First-principles data

[r²SCAN] NiIr3 [C2/m, #12]: NN Ir–Ir separation = 2.64 Å, d_NN(Ni–Ir) = 2.65 Å
[r2SCAN with HSE06 band edges] orthorhombic-I HfO2 [Pbca], Ni on Hf's site (remark: further charges may be stable): unpaired-electron count n_unp at a net charge of -4 = 0.00
[HSE06] KCu3F8 [C2/m, #12]: calculated band gap E_g = 2.66 eV
[r²SCAN] La12Ru6In [Im-3, #204]: La 5d projected DOS at the Fermi level (states/eV per La atom) = 0.83, La 4f projected DOS at the Fermi level (states/eV per La atom) = 0.082, Ru 4d projected DOS at the Fermi level (states/eV per Ru atom) = 0.58, In 5s projected DOS at the Fermi level (states/eV per In atom) = 0.080, In 5p projected DOS at the Fermi level (states/eV per In atom) = 0.56
[rev-vdW-DF2] Mo2ZnC [R-3m, #166]: calculated band gap E_g = 0.00 eV
[HSE06] KAmGeS4 [P2_1, #4]: calculated band gap E_g = 2.01 eV
[r2SCAN with spin–orbit coupling] Y2ZnO4 [C2/m, #12], holes: thermopower S with 1e+18 carriers/cm³ at 600 K = 691 uV/K, thermopower S with 1e+19 carriers/cm³ at 600 K = 493 uV/K, thermopower S with 1e+20 carriers/cm³ at 600 K = 298 uV/K, thermopower S with 1e+21 carriers/cm³ at 600 K = 126 uV/K
[r²SCAN] CaZnGa2 [Cmcm, #63]: λ_e-ph = 0.522, electron mean free path at room temperature = 6.680 nm
[r2SCAN with spin–orbit coupling] vacancy-ordered double perovskite Cs2PdBr6 [Fm-3m, #225]: r2SCAN gap with SOC = 0.69 eV [measured: band gap = 1.6 eV]
[r²SCAN] Sc5Al3C4 [P4/mbm, #127] (remark: metallic, and in good metals electrons carry most of the heat): Pugh ratio (K/G) = 1.41, longitudinal elastic wave velocity (v_l) = 8.54 km/s, transverse elastic wave velocity v_t = 5.16 km/s, Debye velocity = 5.71 km/s, Debye temperature = 695 K, κ_min = 1.8 W m⁻¹ K⁻¹
[r²SCAN] BaAgIn2Pb [I4mm, #107]: calculated band gap E_g = 0.00 eV
[HSE06 with spin–orbit coupling] La2AuAs2O [C2/m, #12], electrons: thermopower S with 1e+18 carriers/cm³ at room temperature = -447 uV/K, thermopower S with 1e+19 carriers/cm³ at room temperature = -260 uV/K, thermopower S with 1e+20 carriers/cm³ at room temperature = -111 uV/K, thermopower S with 1e+21 carriers/cm³ at room temperature = -32 uV/K
[r²SCAN] TaWMo2 [Imm2, #44]: reflectance at 450 nm = 55 %, reflectance at 550 nm = 56 %, reflectance at 633 nm = 58 %, reflectance at 650 nm = 58 %
[r²SCAN] CuAgAl2Te4 [P1, #1], +2% biaxial strain in the (001) plane: strain energy = 6.063 meV atom⁻¹, ⟨σ_∥⟩ (tension positive) = 1.661 GPa
[r²SCAN] ScMn2Al5 [I4/mmm, #139]: formation enthalpy = -0.39 eV per atom
[r2SCAN+rVV10] C16H12Ag2N8 [P-1, #2]: shear modulus μ = 6.1 GPa, Young's modulus = 16.1 GPa, negative ratio of transverse to axial strain = 0.33, mass per unit volume = 2.09 g/cc, bulk modulus = 12.6 GPa, elastic anisotropy (universal index) = 4.8